DFT results

orthorhombic FeLa2B10 (space group Pbam, orthorhombic)
functional: r2SCAN meta-GGA
stiffness coefficient c11: 382 GPa
stiffness coefficient c12: 108 GPa
stiffness coefficient c13: 48.6 GPa
stiffness coefficient c22: 389 GPa
stiffness coefficient c23: 46.8 GPa
stiffness coefficient c33: 471 GPa

monoclinic Al7YN8 (space group Cm, monoclinic), Al_N, lattice site 2a (0.7 0 0.01), growth environment most favourable for its incorporation
functional: r²SCAN with HSE06 band edges
defect formation energy ΔHD,q (q = +1, EF = EV): 2.84 eV
defect formation energy ΔHD,q (q = 0, EF = EV): 5.51 eV
defect formation energy ΔHD,q (q = -1, EF = EV): 8.65 eV
defect formation energy ΔHD,q (q = -2, EF = EV): 12.30 eV

tetragonal Pd9TaSb2 (space group P4/mmm, tetragonal), recoil-free γ-ray resonance absorption by antimony-121
functional: r2SCAN meta-GGA
antimony isomer shift referenced to InSb: 0.96 mm/s
nuclear quadrupole coupling constant of antimony: 0.20 mm/s

brucite (MDH)
functional: r²SCAN+rVV10
mn* parallel to the (001) plane: 0.44 m_0
conduction-band effective mass along c: 0.50 m_0

orthorhombic PuPaRbO6 (space group Imma, orthorhombic)
functional: r2SCAN meta-GGA
plutonium 6d occupation number per atom: 1.5
centroid of the occupied Pu 6d PDOS (E_VBM = 0): -3.99 eV
plutonium 5f occupation number per atom: 4.7
centroid of the occupied Pu 5f PDOS (E_VBM = 0): -2.14 eV
oxygen 2p occupation number per atom: 4.5
centroid of the occupied O 2p PDOS (E_VBM = 0): -2.91 eV

orthorhombic BiMg2PO6 (space group Cmcm, orthorhombic)
functional: GGA-PBEsol
average high-frequency dielectric constant: 3.552
static refractive index n(0) averaged over directions: 1.885

monoclinic SrRb2P2O6 (space group C2/m, monoclinic)
functional: r2SCAN meta-GGA
hole effective mass at 13° from the c axis: 0.90 m_0
b-axis hole mass mh,b: 2.3 m_0
valence-band hole effective mass at an angle of 13° to the reciprocal axis a*: 3.4 m_0

tetragonal AlGaMnSe4 (space group I-4, tetragonal)
functional: r²SCAN+rVV10
frequency of the highest phonon mode: 382 cm^-1
maximum ωLO(Γ): 382 cm^-1
⟨ωph⟩: 178 cm^-1
equivalent Debye temperature for the first phonon frequency moment: 342 K
largest phonon band gap: 50 cm^-1
zero-point energy (ZPE): 33.1 meV per atom

hexagonal AlFeGd3S7 (space group P6_3, hexagonal)
functional: r2SCAN meta-GGA
principal component of the electric field gradient at the aluminum site: -0.21 ×10²¹ V/m²
aluminum electric field gradient (EFG) asymmetry parameter: 0.54
absolute value of eQV_zz/h at the aluminum nucleus: 0.761 MHz
highest Al NQR frequency: 0.217 MHz

tetragonal ordered InAs0.5P0.5 (space group P-4m2, tetragonal)
functional: r²SCAN + SOC
band gap Eg including spin-orbit coupling (r2SCAN): 0.52 eV

defect chalcopyrite CdIn2Te4 (space group I-4)
functional: r²SCAN and r²SCAN+rVV10
no: 2.906
refractive index for light polarized along the c axis: 2.910

triclinic C13H13ClN4O6 (space group P-1, triclinic)
functional: r²SCAN+rVV10 shifted to the HSE06 gap
zero-frequency electronic refractive index: 1.74
high-frequency dielectric constant: 3.04
refractive index at 589 nm: 1.79
long-wavelength Δn: 0.240
birefringence at 589 nm: 0.276
reciprocal dispersive power: 19